Q: What does r2SCAN+rVV10 give for Pm-3m SrZrO3(110) on Pnma SnSe(100)?
A: The ideal work of separation is 0.62 J/m^2, the smallest cross-interface atomic separation is 2.14 Å and the interface dipole Δ is -0.58 eV.

Q: What does r2SCAN+rVV10 give for a film of V2O5(001) [P2_1/m] on TlBiS2(0001) [R-3m]?
A: The ideal work of separation is 0.49 J/m^2, the smallest cross-interface atomic separation is 2.81 Å and the interface dipole Δ is 2.78 eV.

Task: estimate the r2SCAN+rVV10 result for a film of GaAs(110) [F-43m] on LaP(100) [Fm-3m].
Answer: ideal work of separation 0.63 J/m^2, smallest cross-interface atomic separation 2.38 Å and interface dipole Δ 0.79 eV

Task: estimate the r2SCAN+rVV10 result for Pb(111) on B-ended MoB2(0001) (rhombohedral MoB2 structure).
Answer: ideal work of separation 1.47 J/m^2, W_ad (capped at 2γ_metal) 0.93 J/m^2, contact angle θ 0 ° and interface spacing 2.60 Å

Q: What does r2SCAN+rVV10 give for a film of Co(0001) [P6_3/mmc] on Cs(111) [Im-3m]?
A: The ideal work of separation is 1.13 J/m^2, the smallest cross-interface atomic separation is 3.19 Å and the Φ(Co) − Φ(Cs) is 2.96 eV.

Q: What does r2SCAN+rVV10 give for a film of ZnGa2O4(110) [Fd-3m] on Cu2O(110) [Pn-3m]?
A: The ideal work of separation is 1.15 J/m^2, the smallest cross-interface atomic separation is 1.88 Å and the interface dipole Δ is 0.01 eV.

Task: estimate the r2SCAN+rVV10 result for a film of NiSi(011) [Pnma] on GeO2(101) [P4_2/mnm], coincidence cell 2 (remark: this method failed a lab check: work of separation).
Answer: ideal work of separation 1.96 J/m^2

Q: What does r2SCAN+rVV10 give for a film of Bi2O2Te(112) [I4/mmm] on Bi2O3(010) [P2_1/c]?
A: The ideal work of separation is 0.67 J/m^2 and the smallest cross-interface atomic separation is 2.21 Å.

Q: What does r2SCAN+rVV10 give for I-42d CdSiAs2(101) on Fm-3m GeTe(110), fit 2?
A: The ideal work of separation is 0.450 J/m^2, the smallest cross-interface atomic separation is 2.71 Å and the interface dipole Δ is -0.192 eV.

Q: What does r2SCAN+rVV10 give for a film of NbN(100) [Fm-3m] on Ni2In3(01-11) [P-3m1]?
A: The ideal work of separation is 1.61 J/m^2, the smallest cross-interface atomic separation is 1.96 Å and the Φ(NbN) − Φ(Ni2In3) is -1.09 eV.

Task: estimate the r2SCAN+rVV10 result for a film of GeAsSe(001) [Pnna] on BaS3(001) [P-42_1m].
Answer: ideal work of separation 0.192 J/m^2, smallest cross-interface atomic separation 3.36 Å and interface dipole Δ 0.00694 eV

Task: estimate the r2SCAN+rVV10 result for a film of TaIr3(110) [Pm-3m] on TmIn3(110) [Pm-3m].
Answer: ideal work of separation 3.83 J/m^2, smallest cross-interface atomic separation 2.65 Å and Φ(TaIr3) − Φ(TmIn3) 0.98 eV

Q: What does r2SCAN+rVV10 give for a film of SrMg2Sb2(0001) [P-3m1] on La2O3(0001) [P-3m1]?
A: The ideal work of separation is 1.09 J/m^2, the smallest cross-interface atomic separation is 2.02 Å and the interface dipole Δ is 0.597 eV.

Task: estimate the r2SCAN+rVV10 result for a film of BaTiO3(110) [P4mm] on HfO2(110) [Pca2_1].
Answer: ideal work of separation 1.90 J/m^2, smallest cross-interface atomic separation 1.83 Å and interface dipole Δ -0.08 eV

Task: estimate the r2SCAN+rVV10 result for a film of Hf5Te4(110) [I4/m] on In5Cl9(01-12) [R-3c] (remark: this method failed a lab check: work of separation).
Answer: ideal work of separation 0.84 J/m^2

Task: estimate the r2SCAN+rVV10 result for a film of La2BiO2(101) [I4/mmm] on YNi2(110) [Fd-3m].
Answer: ideal work of separation 2.36 J/m^2, smallest cross-interface atomic separation 1.97 Å and Φ(La2BiO2) − Φ(YNi2) -0.948 eV

Q: What does r2SCAN+rVV10 give for a film of AlInP2(100) [P-4m2] [zincblende (110)] on AlInAs2(100) [P-4m2] [zincblende (110)]?
A: The work of separation W_sep is 2.02 J/m^2, the min. cross-interface atomic distance is 2.39 Å and the interface dipole Δ is 0.04 eV.

Task: estimate the r2SCAN+rVV10 result for a film of TiB(210) [Pnma] on TaNi3(010) [Pmmn].
Answer: ideal work of separation 5.53 J/m^2, smallest cross-interface atomic separation 1.89 Å and Φ(TiB) − Φ(TaNi3) -0.48 eV

Q: What does r2SCAN+rVV10 give for a film of HfMo2(100) [Fd-3m] on SrZnF4(001) [I4_1/a] (remark: this method failed a lab check: work of separation)?
A: The ideal work of separation is 1.98 J/m^2.

Task: estimate the r2SCAN+rVV10 result for a film of Li3TaO4(001) [C2/c] on MoO3(100) [Pnma].
Answer: ideal work of separation 0.25 J/m^2, smallest cross-interface atomic separation 2.29 Å and interface dipole Δ -0.24 eV

Q: What does r2SCAN+rVV10 give for a film of MoSe2(0001) [P6_3/mmc] on Nd2O2Se(0001) [P-3m1]?
A: The ideal work of separation is 0.37 J/m^2, the smallest cross-interface atomic separation is 3.17 Å and the interface dipole Δ is 0.15 eV.

Task: estimate the r2SCAN+rVV10 result for a film of Pt(100) [Fm-3m] on BaMoO3(100) [Pm-3m].
Answer: ideal work of separation 2.33 J/m^2, smallest cross-interface atomic separation 2.19 Å and Φ(Pt) − Φ(BaMoO3) 2.53 eV

Task: estimate the r2SCAN+rVV10 result for a film of Ru2Si(100) [Pnma] on Nb4AlC3(0001) [P6_3/mmc].
Answer: ideal work of separation 5.31 J/m^2, smallest cross-interface atomic separation 2.40 Å and Φ(Ru2Si) − Φ(Nb4AlC3) -0.01 eV

Task: estimate the r2SCAN+rVV10 result for the zinc blende-structured BAs(110)/Ir(111) interface (remark: this method failed its lab check).
Answer: ideal work of separation 3.01 J/m^2, W_ad (capped at 2γ_metal) 3.01 J/m^2 and contact angle θ 88 °